HSE06 + spin-orbit coupling run on B2 TiOs (space group Pm3̄m), holes finished: peak thermoelectric power factor per relaxation time at 300 K = 0.12 ×10¹⁰ W/(m K² s), peak thermoelectric power factor per relaxation time at 600 K = 0.57 ×10¹⁰ W/(m K² s), peak thermoelectric power factor per relaxation time at 900 K = 1.9 ×10¹⁰ W/(m K² s)
HSE06 + spin-orbit coupling run on Ag2GaAlTe4 (space group I-4), holes finished: peak thermoelectric power factor per relaxation time at 300 K = 5.7 ×10¹⁰ W/(m K² s), peak thermoelectric power factor per relaxation time at 600 K = 18 ×10¹⁰ W/(m K² s), peak thermoelectric power factor per relaxation time at 900 K = 33 ×10¹⁰ W/(m K² s)
HSE06 + spin-orbit coupling run on Ag₂SnTe₃ (space group Cmc2₁), holes finished: (PF/τ)_max (300 K, abs(S) ≥ 100 μV/K) = 3.8 ×10¹⁰ W/(m K² s)
r2SCAN + spin-orbit coupling run on B₂CS (space group I4̄2d), conduction-band electrons finished: (PF/τ)_max (300 K, abs(S) ≥ 100 μV/K) = 8.7 ×10¹⁰ W/(m K² s)
r2SCAN + spin-orbit coupling run on CaAgGaF6 (space group P-31c), electrons finished: peak thermoelectric power factor per relaxation time at 300 K = 3.0 ×10¹⁰ W/(m K² s), peak thermoelectric power factor per relaxation time at 600 K = 8.8 ×10¹⁰ W/(m K² s)
r2SCAN + spin-orbit coupling run on BaZn2P2 (space group I4/mmm), holes (remark: The undoped crystal's own electrons and holes change the coefficient by 10 μV/K or more up to 10¹⁸ per cm³ at 300 K, up to 10¹⁹ at 600 K and up to 10²⁰ at 900 K, and the second set's often at heavier doping and lower temperature too. Those values, of which some even have their sign reversed, hang on the gap, and on giving electrons and holes the same relaxation time. r2SCAN usually makes a gap too narrow. HSE06 gives these bands a gap of 0.53 eV) finished: (PF/τ)_max (300 K, abs(S) ≥ 100 μV/K) = 3.3 ×10¹⁰ W/(m K² s)
HSE06 + spin-orbit coupling run on Si(PO₄)(OH) (space group C2/c), holes finished: peak thermoelectric power factor per relaxation time at 300 K = 16 ×10¹⁰ W/(m K² s), peak thermoelectric power factor per relaxation time at 600 K = 37 ×10¹⁰ W/(m K² s), peak thermoelectric power factor per relaxation time at 900 K = 47 ×10¹⁰ W/(m K² s)
HSE06 + spin-orbit coupling run on Sr₂Cu₂O₅ (space group Pbam), conduction-band electrons finished: peak thermoelectric power factor per relaxation time at 300 K = 9.5 ×10¹⁰ W/(m K² s), peak thermoelectric power factor per relaxation time at 600 K = 27 ×10¹⁰ W/(m K² s), peak thermoelectric power factor per relaxation time at 900 K = 45 ×10¹⁰ W/(m K² s)
HSE06 + spin-orbit coupling run on Mg₃ZnO₄ (space group Pmmm), conduction-band electrons finished: peak thermoelectric power factor per relaxation time at 300 K = 2.4 ×10¹⁰ W/(m K² s), peak thermoelectric power factor per relaxation time at 600 K = 6.6 ×10¹⁰ W/(m K² s), peak thermoelectric power factor per relaxation time at 900 K = 12 ×10¹⁰ W/(m K² s)
r2SCAN + spin-orbit coupling run on AgCu2TaS4 (space group P-42m), electrons finished: (PF/τ)_max (300 K, abs(S) ≥ 100 μV/K) = 12 ×10¹⁰ W/(m K² s)
r2SCAN + spin-orbit coupling run on B20 cobalt monosilicide, holes (remark: The undoped crystal's own electrons and holes change the coefficient by 10 μV/K or more up to 10²¹ per cm³ at 300 K, up to 10²¹ at 600 K and up to 10²¹ at 900 K, and the second set's often at heavier doping and lower temperature too. Those values, of which some even have their sign reversed, hang on the overlap, and on giving electrons and holes the same relaxation time. HSE06 gives these bands no gap) finished: peak thermoelectric power factor per relaxation time at 300 K = 11 ×10¹⁰ W/(m K² s), peak thermoelectric power factor per relaxation time at 600 K = 10 ×10¹⁰ W/(m K² s), peak thermoelectric power factor per relaxation time at 900 K = 0.85 ×10¹⁰ W/(m K² s)
r2SCAN + spin-orbit coupling run on thorium(IV) nitride (Th₃N₄) (space group R3̄m), conduction-band electrons finished: peak thermoelectric power factor per relaxation time at 300 K = 22 ×10¹⁰ W/(m K² s), peak thermoelectric power factor per relaxation time at 600 K = 48 ×10¹⁰ W/(m K² s), peak thermoelectric power factor per relaxation time at 900 K = 65 ×10¹⁰ W/(m K² s)
HSE06 + spin-orbit coupling run on Hf₂TiS₆ (space group C2/m), holes finished: peak thermoelectric power factor per relaxation time at 300 K = 14 ×10¹⁰ W/(m K² s), peak thermoelectric power factor per relaxation time at 600 K = 36 ×10¹⁰ W/(m K² s), peak thermoelectric power factor per relaxation time at 900 K = 63 ×10¹⁰ W/(m K² s)
r2SCAN + spin-orbit coupling run on Ta₂Mo₂O₁₁ (space group R3̄m), conduction-band electrons finished: peak thermoelectric power factor per relaxation time at 300 K = 3.9 ×10¹⁰ W/(m K² s), peak thermoelectric power factor per relaxation time at 600 K = 12 ×10¹⁰ W/(m K² s), peak thermoelectric power factor per relaxation time at 900 K = 23 ×10¹⁰ W/(m K² s)
HSE06 + spin-orbit coupling run on CaIn₂ (space group P6₃/mmc), holes finished: peak thermoelectric power factor per relaxation time at 300 K = 0.76 ×10¹⁰ W/(m K² s), peak thermoelectric power factor per relaxation time at 600 K = 2.0 ×10¹⁰ W/(m K² s), peak thermoelectric power factor per relaxation time at 900 K = 2.9 ×10¹⁰ W/(m K² s)
HSE06 + spin-orbit coupling run on TiGeO₃ (space group I4/m), holes finished: peak thermoelectric power factor per relaxation time at 300 K = 6.6 ×10¹⁰ W/(m K² s), peak thermoelectric power factor per relaxation time at 600 K = 19 ×10¹⁰ W/(m K² s), peak thermoelectric power factor per relaxation time at 900 K = 28 ×10¹⁰ W/(m K² s)